{"compound": "Ag2PbSnF8", "space_group": "P2/m", "method": "r²SCAN + SOC", "valence-band spin splitting [meV]": 0.00, "spin-splitting parameter α of the valence band [eV Å]": 0.00, "spin splitting of the conduction band [meV]": 0.00, "conduction-band spin-splitting constant α [eV Å]": 0.00}
{"compound": "TaKOI₄", "space_group": "C2, No. 5", "method": "r²SCAN + SOC", "valence-band spin splitting [meV]": 28, "spin splitting of the conduction band [meV]": 14, "conduction-band spin-splitting constant α [eV Å]": 0.16}